Formula & Symmetry & System & Functional & Remark & Result & observed \\
\hline
hexagonal close-packed technetium & - & - & GGA-PBE & - & density of electronic states g(E) within roughly 0.2 eV on either side of the Fermi level 1.061 states/eV per atom; ⟨vF⟩ 5.142 10⁵ m/s; unscreened plasma energy averaged over polarisation directions 8.116 eV; unscreened plasma energy in the basal plane 7.542 eV; Drude plasma frequency for light polarized along c 9.157 eV; product of resistivity and electron mean free path, averaged over directions 4.891 10⁻¹⁶ Ω m² & - \\
Zn5Sr & P6/mmm & - & GGA-PBEsol & - & density of electronic states g(E) within roughly 0.2 eV on either side of the Fermi level 0.374 states/eV per atom; unscreened plasma energy averaged over polarisation directions 5.994 eV; unscreened plasma energy in the basal plane 5.675 eV; Drude plasma frequency for light polarized along c 6.587 eV; product of resistivity and electron mean free path, averaged over directions 12.22 10⁻¹⁶ Ω m²; ρλ perpendicular to the c-axis 12.97 10⁻¹⁶ Ω m² & - \\
copper & - & at 1.5 GPa & GGA-PBE & - & density of electronic states g(E) within roughly 0.2 eV on either side of the Fermi level 0.306 states/eV per atom; ⟨vF⟩ 10.77 10⁵ m/s & - \\
CaF2-type cobalt disilicide & - & at 10 GPa & vdW-DF-cx & - & density of electronic states g(E) within roughly 0.2 eV on either side of the Fermi level 0.329 states/eV per atom; ⟨vF⟩ 7.679 10⁵ m/s & - \\
B11 AgTi & - & - & GGA-PBE & doubtful & density of electronic states g(E) within roughly 0.2 eV on either side of the Fermi level 0.508 states/eV per atom; ⟨vF⟩ 3.575 10⁵ m/s & - \\
hcp rhenium & P6_3/mmc & - & GGA-PBEsol & - & density of electronic states g(E) within roughly 0.2 eV on either side of the Fermi level 0.783 states/eV per atom; ⟨vF⟩ 5.164 10⁵ m/s; unscreened plasma energy averaged over polarisation directions 7.720 eV; unscreened plasma energy in the basal plane 7.096 eV; Drude plasma frequency for light polarized along c 8.837 eV; product of resistivity and electron mean free path, averaged over directions 5.833 10⁻¹⁶ Ω m² & - \\
PbMgPAs & R3m & - & revTPSS & - & density of electronic states g(E) within roughly 0.2 eV on either side of the Fermi level 0.172 states/eV per atom; ⟨vF⟩ 3.068 10⁵ m/s & - \\
Ir3Zr & Pm-3m & on the lattice of TaIr3 & optB88-vdW & - & density of electronic states g(E) within roughly 0.2 eV on either side of the Fermi level 0.671 states/eV per atom; ⟨vF⟩ 5.337 10⁵ m/s & - \\
(110) NiPtV surface & Pmmm & 4.3 Å film & r²SCAN & - & density of electronic states g(E) within roughly 0.2 eV on either side of the Fermi level 0.683 states/eV per atom & - \\
silver & - & -1.5% biaxial strain in the (001) plane & LDA & - & density of electronic states g(E) within roughly 0.2 eV on either side of the Fermi level 0.249 states/eV per atom; ⟨vF⟩ 14.77 10⁵ m/s; unscreened plasma energy averaged over polarisation directions 9.482 eV; unscreened plasma energy in the basal plane 9.474 eV; Drude plasma frequency for light polarized along c 9.496 eV; product of resistivity and electron mean free path, averaged over directions 8.206 10⁻¹⁶ Ω m² & unstrained Ag (Fm-3m): plasma energy = 9 eV, plasma energy = 9.2 eV (optical constants), plasma energy = 9.17 eV (Drude fit to measured dielectric function) \\
CoPtGeSi & Pmc2_1 & -4.5% uniaxial strain along [100] & AM05 & - & density of electronic states g(E) within roughly 0.2 eV on either side of the Fermi level 0.312 states/eV per atom & - \\
B2 cobalt aluminide & Pm-3m & - & GGA-PBE & - & density of electronic states g(E) within roughly 0.2 eV on either side of the Fermi level 0.430 states/eV per atom; ⟨vF⟩ 2.779 10⁵ m/s & - \\
NbVCB & P3m1 & - & AM05 & - & density of electronic states g(E) within roughly 0.2 eV on either side of the Fermi level 0.453 states/eV per atom; ⟨vF⟩ 5.336 10⁵ m/s & - \\
niggliite (SnPt) & - & - & r²SCAN & - & density of electronic states g(E) within roughly 0.2 eV on either side of the Fermi level 0.348 states/eV per atom; ⟨vF⟩ 10.19 10⁵ m/s; unscreened plasma energy averaged over polarisation directions 7.452 eV; unscreened plasma energy in the basal plane 8.120 eV; Drude plasma frequency for light polarized along c 5.895 eV; product of resistivity and electron mean free path, averaged over directions 10.16 10⁻¹⁶ Ω m² & - \\
AlMoNbTi & F-43m & on the lattice of TiNbMoRu & GGA-PBEsol & doubtful & density of electronic states g(E) within roughly 0.2 eV on either side of the Fermi level 0.343 states/eV per atom; unscreened plasma energy averaged over polarisation directions 1.631 eV & - \\
W3Ta3N4 & P4mm & +2.25% uniaxial strain along [001] & r2SCAN+rVV10 & - & density of electronic states g(E) within roughly 0.2 eV on either side of the Fermi level 0.249 states/eV per atom & - \\